Formula	Symmetry	Method	Remark	Result
GaCd2TlTe4	I-42m, No. 121	DFT-r2SCAN	-	cell volume V 559.8 Å³; number of atoms in the cell 16
2H-ScCuO2	P63/mmc	DFT-r2SCAN	-	cell volume V 102.6 Å³; number of atoms in the cell 8
Nb3HfSi2Ge2	Pm, No. 6	DFT-PBEsol	-	cell volume V (8 atoms) 129.4 Å³
ZnCdSr	P4/nmm, No. 129	DFT-PBEsol	-	cell volume V 157.6 Å³; number of atoms in the cell 6; volume per atom 26.26 Å³
In2PBi	I-42d, No. 122	vdW-DF2	-	cell volume V 569.2 Å³; number of atoms in the cell 16
CoNb2S4	Pnnm	DFT-r2SCAN	-	cell volume V (Z = 2) 233.8 Å³
Rh4La13Sb9Se4	R3, No. 146	DFT-PBEsol	-	cell volume V (hexagonal axes, Z = 3) 2612 Å³
Zn2AgPd9	P4/mmm, No. 123	DFT-r2SCAN	-	cell volume V (12 atoms) 177.8 Å³; volume per atom 14.82 Å³
Sn6Ta6La	P6/mmm, No. 191	DFT-r2SCAN	-	cell volume V (13 atoms) 279.2 Å³; volume per atom 21.48 Å³
Sb	C2/m	BEEF-vdW	-	cell volume V 134.8 Å³; number of atoms in the cell 4
Au5Mn	Cmmm, No. 65	HISS	-	cell volume V (12 atoms) 208.7 Å³
RhTi2	I4/mmm, No. 139	SevenNet-l3i5 (machine-learned potential)	-	cell volume V 92.89 Å³; number of atoms in the cell 6; volume per atom 15.48 Å³
CuTiMg	P4/nmm, No. 129	DFT-r2SCAN	-	cell volume V 97.92 Å³; number of atoms in the cell 6; volume per atom 16.32 Å³
Hf2TiTe6	P-3m1	HSE06+D3(BJ)	-	cell volume V (Z = 1) 240.6 Å³; volume per atom 26.74 Å³
Ir4Fe	I4/m, No. 87	BLYP	not the ground state	cell volume V 147.7 Å³; number of formula units Z 2
Zn6Pd3Ti2Zr	Imm2, No. 44	DFT-HSE06	-	cell volume V 364.9 Å³; number of formula units Z 2